First-principles data

At the r2SCAN+U level, Ba2CuTeO6 [No. 139] shows a Ba 5p electron count per atom (filled states) of 5.9, an occupied Ba 5p band center relative to the valence band maximum of -10.42 eV, a Cu 3d electron count per atom (filled states) of 9.2, an occupied Cu 3d band center relative to the valence band maximum of -3.79 eV, a Te 5s electron count per atom (filled states) of 0.7 and an occupied Te 5s band center relative to the valence band maximum of -9.50 eV.

According to r2SCAN, Li4Hg3Bi [No. 139] has a ρλ product along the least favorable axis of 55.8 ×10⁻¹⁶ Ω m².

At the r2SCAN level, CoNi2Pd3 [Pmmn] shows a magnetic moment at the Co site of 2.22 Bohr magnetons and a magnetic moment at the Ni site of 0.99 Bohr magnetons.

According to HSE06, LaIrSiP [No. 129] has a ΔEf of -1.3 eV atom⁻¹.